DFT results

* VThN3 (R3c, no. 161), temperature: 300: hybrid DFT (HSE06) component of the lattice thermal conductivity tensor along c at 300 K (DFT-HSE06, BTE) 4.54 W/m-K